Simulation summary

- Zn7Cu in #69, (010)-plane biaxial strain: -4.5%, cell clamped out of plane: r²SCAN mean distance to the nearest neighbour 2.489 Å, shortest distance from Zn to its first shell of neighbours 2.488 Å, longest distance from Zn to its first shell of neighbours 2.713 Å
- Rb2NaInI4 in #10: PBEsol lowest optical phonon at the zone centre (negative if imaginary) 22.81 cm⁻¹, mean electronic relative permittivity 3.770, long-wavelength refractive index (mean over directions) 1.942
- TaNbVN3 in Cm: SCAN+rVV10 (remark: doubtful: it includes the strain energy of another functional's geometry) energy of formation -1.4 eV per atom
- RhAl in #198: PET-OMAD-S (machine-learned potential) shear modulus (Hill average) 61.22 GPa, Young's modulus (Hill average) 164.8 GPa, elastic constant C11 269.6 GPa, elastic constant C12 132.0 GPa, elastic constant C44 56.62 GPa, Poisson's ratio (Hill average) 0.346
- Co2Ni in C2/m: r2SCAN + spin-orbit coupling orbital moments (spins along b, Ni) 0.038 μB
- Bi2Cu2InO4S2 in #139: r2SCAN+rVV10 states at the Fermi level per eV per atom of its element (S 3p) 0.63
- Ba6Sc2W3O18 in #166: r²SCAN mean on site force constant (Ba) 108 N/m, mean on site force constant (Sc) 239 N/m, mean on site force constant (W) 649 N/m, mean on site force constant (O) 194 N/m
- Cu2BeSiSe4 in #121, point defect V_Cu: r2SCAN with HSE06 band edges transition level above valence band (0/-1) 0.08 eV, transition level below conduction band (0/-1) 1.62 eV